We ran r2SCAN+U on NH4Cu(HSeO3)2Cl (P2_12_12_1) and found that its frequency of the strongest infrared line is 2974 cm⁻¹, its strength of the strongest infrared line is 2594 km/mol per formula unit, its strength per volume of all the infrared lines is 78.30 km/mol per Å³, its share of the strongest infrared line in the strength of all is 17 % and its highest vibration at Γ, without the longitudinal shift is 3409 cm⁻¹.